Calculated properties

When the (010) facet of BiIrO6Sr2 [P21/c] (outermost layer O, subsurface O and Sr) is calculated with r2SCAN, the surface energy γ is 0.77 J/m².
When the (11-20) surface of Sr2PdGa3 [P-6m2] (4.3 Å film) is calculated with PET-MAD-S 1.6 (machine-learned potential), the surface energy γ is 0.91 J/m².